{"formula": "orthorhombic AlAu₃Mg₂", "sg": "#65", "xc": "r2SCAN", "cell volume [Å³]": 204.0, "number of atoms in the cell": 12, "volume per atom [Å³]": 17.00}
{"formula": "tetragonal In₁₁PtLa₃", "sg": "#123", "xc": "r2SCAN", "cell volume (Z = 1) [Å³]": 388.5}
{"formula": "tetragonal Cu₃Ir₅Sc₈Ba₂", "sg": "#139", "xc": "r2SCAN", "cell volume [Å³]": 811.4, "number of formula units Z": 2}
{"formula": "monoclinic Pt₆PdCr₂", "sg": "#12", "xc": "r2SCAN", "cell volume [Å³]": 267.1, "number of formula units Z": 2}